Computed values

CaF2 (space group Fm-3m) by GGA-PBEsol -> lowest Γ-point phonon frequency excluding acoustic modes (imaginary reported as negative) 254.0 cm⁻¹, lattice thermal conductivity (κxx + κyy + κzz)/3 at room temperature 9.668 W/(m·K), average κL at room temperature (isotopically pure) 9.715 W/(m·K) [experiment: thermal conductivity 9.7 W/(m K)]
berndtite (S2Sn) (space group P-3m1) by r²SCAN+rVV10 -> ρ 4.39 g/cm3, energy above the convex hull of competing phases -86 meV per atom, cohesive energy 3.73 eV/atom [experiment: density 4.5 g/cm³ (288 to 298 K), cohesive energy 3.49 eV per atom (heats of formation)]